With r²SCAN, we obtain for Mg2Ga7Al2 in P-1 a states at the Fermi level per eV per atom of its element (Ga 4s) of 0.11, a states at the Fermi level per eV per atom of its element (Ga 4p) of 0.31 and a states at the Fermi level per eV per atom of its element (Al 3p) of 0.20.
With r²SCAN, we obtain for Nb6C5O in C2/m a states at the Fermi level per eV per atom of its element (Nb 4d) of 0.68, a states at the Fermi level per eV per atom of its element (C 2p) of 0.14 and a states at the Fermi level per eV per atom of its element (O 2p) of 0.14.
Calculations on monoclinic Ba2Cu2SbO6 in No. 12 with r2SCAN+U yield a states at the Fermi level per eV per atom of its element (Ba 5d) of 0.028, a states at the Fermi level per eV per atom of its element (Cu 3d) of 1.06, a states at the Fermi level per eV per atom of its element (Sb 5s) of 0.010, a states at the Fermi level per eV per atom of its element (Sb 5p) of 0.016 and a states at the Fermi level per eV per atom of its element (O 2p) of 0.22.
With r²SCAN, we obtain for Ti6Fe7Al16 in Fm-3m a states at the Fermi level per eV per atom of its element (Ti 3d) of 0.90, a states at the Fermi level per eV per atom of its element (Fe 3d) of 0.65 and a states at the Fermi level per eV per atom of its element (Al 3p) of 0.16.
With r²SCAN, we obtain for orthorhombic MnIr3 in No. 59 a states at the Fermi level per eV per atom of its element (Mn 3d) of 0.73 and a states at the Fermi level per eV per atom of its element (Ir 5d) of 1.02.
With r²SCAN, we obtain for LaRh4Sn6 in I-42m a states at the Fermi level per eV per atom of its element (La 5d) of 0.39, a states at the Fermi level per eV per atom of its element (La 4f) of 0.064, a states at the Fermi level per eV per atom of its element (Rh 4d) of 0.38, a states at the Fermi level per eV per atom of its element (Sn 5s) of 0.031 and a states at the Fermi level per eV per atom of its element (Sn 5p) of 0.24.
With r²SCAN, we obtain for tetragonal MgTi2NiPt2Zn2 in No. 115 a states at the Fermi level per eV per atom of its element (Ti 3d) of 0.49, a states at the Fermi level per eV per atom of its element (Ni 3d) of 0.57, a states at the Fermi level per eV per atom of its element (Pt 5d) of 0.12 and a states at the Fermi level per eV per atom of its element (Zn 3d) of 0.004.
With r²SCAN, we obtain for monoclinic Pt3BiSbSe2 in No. 12 a states at the Fermi level per eV per atom of its element (Pt 5d) of 0.22, a states at the Fermi level per eV per atom of its element (Bi 6s) of 0.011, a states at the Fermi level per eV per atom of its element (Bi 6p) of 0.37, a states at the Fermi level per eV per atom of its element (Sb 5s) of 0.048, a states at the Fermi level per eV per atom of its element (Sb 5p) of 0.34 and a states at the Fermi level per eV per atom of its element (Se 4p) of 0.16.
Calculations on rhombohedral Li4Pt3Si in No. 155 with r²SCAN yield a states at the Fermi level per eV per atom of its element (Pt 5d) of 0.20 and a states at the Fermi level per eV per atom of its element (Si 3p) of 0.56.
Calculations on rhombohedral Ce2Cu5Zn2 in No. 166 with r²SCAN yield a states at the Fermi level per eV per atom of its element (Ce 5d) of 1.11, a states at the Fermi level per eV per atom of its element (Ce 4f) of 1.20, a states at the Fermi level per eV per atom of its element (Cu 3d) of 0.12 and a states at the Fermi level per eV per atom of its element (Zn 3d) of 0.013.
Calculations on Mg7In2Ga2 in C2/m with r²SCAN yield a states at the Fermi level per eV per atom of its element (In 5s) of 0.098, a states at the Fermi level per eV per atom of its element (In 5p) of 0.42, a states at the Fermi level per eV per atom of its element (Ga 4s) of 0.089 and a states at the Fermi level per eV per atom of its element (Ga 4p) of 0.40.
Calculations on tetragonal Zr4Fe4Si7 in No. 139 with r²SCAN yield a states at the Fermi level per eV per atom of its element (Zr 4d) of 0.54, a states at the Fermi level per eV per atom of its element (Fe 3d) of 0.62 and a states at the Fermi level per eV per atom of its element (Si 3p) of 0.093.
With r²SCAN, we obtain for monoclinic Ba2Ni3Al9 in No. 15 a states at the Fermi level per eV per atom of its element (Ba 5d) of 0.46, a states at the Fermi level per eV per atom of its element (Ni 3d) of 0.20 and a states at the Fermi level per eV per atom of its element (Al 3p) of 0.18.
Calculations on tetragonal ZrInBi2 in No. 123 with r2SCAN+rVV10 yield a states at the Fermi level per eV per atom of its element (Zr 4d) of 0.76, a states at the Fermi level per eV per atom of its element (In 5s) of 0.070, a states at the Fermi level per eV per atom of its element (In 5p) of 0.23, a states at the Fermi level per eV per atom of its element (Bi 6s) of 0.043 and a states at the Fermi level per eV per atom of its element (Bi 6p) of 0.26.
With r²SCAN, we obtain for CaScNi2As2 in P63/mmc a states at the Fermi level per eV per atom of its element (Ca 3d) of 0.17, a states at the Fermi level per eV per atom of its element (Sc 3d) of 0.22, a states at the Fermi level per eV per atom of its element (Ni 3d) of 0.59, a states at the Fermi level per eV per atom of its element (As 4s) of 0.010 and a states at the Fermi level per eV per atom of its element (As 4p) of 0.31.
With r2SCAN+rVV10, we obtain for CuPt-ordered InGaSb2 in R3m a states at the Fermi level per eV per atom of its element (In 5s) of 0.00, a states at the Fermi level per eV per atom of its element (In 5p) of 0.001, a states at the Fermi level per eV per atom of its element (Ga 4s) of 0.00, a states at the Fermi level per eV per atom of its element (Ga 4p) of 0.001, a states at the Fermi level per eV per atom of its element (Sb 5s) of 0.00 and a states at the Fermi level per eV per atom of its element (Sb 5p) of 0.005.